NbWMn4 in P6_3mc by DFT-r2SCAN → compression modulus 120 GPa
C8H11N7O5 in P-1 by r²SCAN+rVV10 → avg. Bader vol. (C) 8.2 Å³, avg. Bader vol. (H) 5.2 Å³, avg. Bader vol. (O) 16.2 Å³, avg. Bader vol. (N) 11.0 Å³
ScPt2Au in P4/mmm by DFT-r2SCAN → real part of the dielectric function at 633 nm 22, optical dielectric constant (imaginary part, 633 nm) 49
Sc2Cr4Ge3C3 in C2/c by DFT-r2SCAN → heat of formation -0.36 eV/atom
pyrite-type MgTe2 in Pa-3, (210) surface, ending in half a plane of Te over half a plane of Mg, half a plane of Te and Te, from the bulk band edges by r²SCAN+rVV10 → E_vac − E_CBM 4.01 eV
ordered In0.75Al0.25Sb0.75As0.25 in Pmm2 by DFT-r2SCAN → heat of formation -0.28 eV/atom
Ca2YCu2Si2S in P2_1/m by DFT-r2SCAN → minimum eigenvalue of the electron-phonon resistivity tensor ρe-ph at 300 K 31.24 μΩ cm
Rb2MnI5 in I4mm by r²SCAN+U+rVV10 → calculated smallest direct band-gap energy Eg,dir 0.21 eV, calculated band-gap energy (incl. SOC) 0.00 eV